PET-OMat-S (machine-learned potential) predicts that InGaAl4Sb6 (P3m1) has a volume of the conventional unit cell of 374.2 Å³ and a number of atoms in the cell of 12. revTPSS gives monoclinic Cd4S3Te (Pm) a volume of the unit cell of 223.4 Å³ and a number of atoms in the cell of 8.